Computed values

TiNiP (Pnma) by DFT-r2SCAN -> magnetic moment per formula unit 0.00 μB